Calculated properties

r2SCAN+rVV10 run on GaMoTe2 (space group Pnnm) finished: volume of the conventional unit cell (48 atoms) = 1254 Å³
SevenNet-0 (machine-learned potential) run on SrLiCuO2 (space group P-4m2) finished: volume of the conventional unit cell = 291.4 Å³, number of atoms in the cell = 20, volume per atom = 14.57 Å³
GGA-PBEsol run on MgZn3STe3 (space group Amm2) finished: volume of the conventional unit cell = 429.9 Å³, number of formula units Z = 2
BLYP run on KAlTe2 (space group P3m1) finished: volume of the conventional unit cell (Z = 1) = 172.4 Å³